With DFT (r2SCAN), we obtain for zircon VDyO₄ a Wulff-shape surface energy Σγ_hkl A_hkl/ΣA_hkl of 0.81 J m-2, a dominant facet family's share of the equilibrium crystal shape (ECS) area of 65 %, a flatness of the crystal's equilibrium form of 1, a Wulff shape elongation of 1.74, a Wulff crystal sphericity of 0.84 and an energy of formation of a 5 nm nanocrystal of -3.221 eV per atom.
With DFT (r2SCAN), we obtain for Hg₂Ti₃C₂ (R-3m) a Wulff-shape surface energy Σγ_hkl A_hkl/ΣA_hkl of 1.29 J m-2, a dominant facet family's share of the equilibrium crystal shape (ECS) area of 33 %, a flatness of the crystal's equilibrium form of 1.58, a Wulff shape elongation of 1, a Wulff crystal sphericity of 0.84 and an energy of formation of a 5 nm nanocrystal of -0.541 eV per atom.
With DFT (r2SCAN), we obtain for Y₂O₂Te (P-3m1) a Wulff-shape surface energy Σγ_hkl A_hkl/ΣA_hkl of 0.50 J m-2, a dominant facet family's share of the equilibrium crystal shape (ECS) area of 96 %, a flatness of the crystal's equilibrium form of 1, a Wulff shape elongation of 1.47, a Wulff crystal sphericity of 0.79 and an energy of formation of a 5 nm nanocrystal of -3.078 eV per atom.
Calculations on ScGdCBr (R3m) with DFT (r2SCAN) yield a Wulff-shape surface energy Σγ_hkl A_hkl/ΣA_hkl of 0.79 J m-2, a dominant facet family's share of the equilibrium crystal shape (ECS) area of 32 %, a flatness of the crystal's equilibrium form of 1.76, a Wulff shape elongation of 1, a Wulff crystal sphericity of 0.89 and an energy of formation of a 5 nm nanocrystal of -0.992 eV per atom.
With r2SCAN+rVV10, we obtain for LaTlTe₄ (P4/nbm) (face: (0 0 1)) a Wulff-shape surface energy Σγ_hkl A_hkl/ΣA_hkl of 0.41 J m-2, a dominant facet family's share of the equilibrium crystal shape (ECS) area of 36 %, a flatness of the crystal's equilibrium form of 1.71, a Wulff shape elongation of 1, a Wulff crystal sphericity of 0.89 and an energy of formation of a 5 nm nanocrystal of -0.784 eV per atom.
With DFT (r2SCAN), we obtain for AlB2-type VB2 (P6/mmm) a Wulff-shape surface energy Σγ_hkl A_hkl/ΣA_hkl of 2.15 J m-2, a flatness of the crystal's equilibrium form of 1.11, a Wulff shape elongation of 1, a Wulff crystal sphericity of 0.88 and an energy of formation of a 5 nm nanocrystal of -0.632 eV per atom.
Calculations on BeLiN (R-3m) with DFT (r2SCAN) yield a Wulff-shape surface energy Σγ_hkl A_hkl/ΣA_hkl of 0.57 J m-2, a dominant facet family's share of the equilibrium crystal shape (ECS) area of 50 %, a flatness of the crystal's equilibrium form of 2.05, a Wulff shape elongation of 1, a Wulff crystal sphericity of 0.78 and an energy of formation of a 5 nm nanocrystal of -0.928 eV per atom.